Simulation summary

With r2SCAN meta-GGA, we obtain for orthorhombic Au$_{6}$InSb [Pmm2] a conventional cell volume (Z = 1) of 151.3 Å³.
Calculations on rhombohedral RbBiS$_{2}$ [R-3m] with PET-OMat-S (machine-learned potential) yield a conventional cell volume (hexagonal axes) of 352.8 Å³ and a number of atoms in the cell of 12.
With r2SCAN meta-GGA, we obtain for V2Pd5Pt [I4/mmm] (remark: not the ground state) a conventional cell volume (16 atoms) of 233.7 Å³.
With PBE0, we obtain for orthorhombic NaLiCa$_{2}$Lu$_{2}$Si$_{2}$O$_{8}$F$_{4}$ [Fdd2] a conventional cell volume of 3987 Å³ and a number of formula units Z of 16.
With r2SCAN+rVV10, we obtain for Rb3AcU2Te6 [C2/m] a conventional cell volume of 970.8 Å³ and a number of atoms in the cell of 24.
With LAK, we obtain for V2SiP2S2 [P-6m2] a conventional cell volume (7 atoms) of 117.0 Å³.
Calculations on LuAgO [P4/nmm] with GGA-PBEsol yield a conventional cell volume (6 atoms) of 101.5 Å³.
Calculations on tetragonal Zr$_{3}$Nb$_{4}$Zn$_{2}$ [I4/mmm] with r2SCAN meta-GGA yield a conventional cell volume (Z = 2) of 338.4 Å³.
Calculations on Sr2ReTcO6 [I4/m] with r2SCAN meta-GGA yield a conventional cell volume (Z = 2) of 248.6 Å³.
With r2SCAN meta-GGA, we obtain for tetragonal InGeTe$_{2}$ [P4/mmm] a conventional cell volume of 114.0 Å³ and a number of atoms in the cell of 4.
With r2SCAN+SOC, we obtain for Ba2SrZn [Cmm2] a conventional cell volume (Z = 2) of 372.0 Å³.
With r2SCAN meta-GGA, we obtain for hexagonal MgZr$_{5}$Zn$_{3}$ [P6$_{3}$/mcm] a conventional cell volume (Z = 2) of 355.5 Å³ and a volume per atom of 19.75 Å³.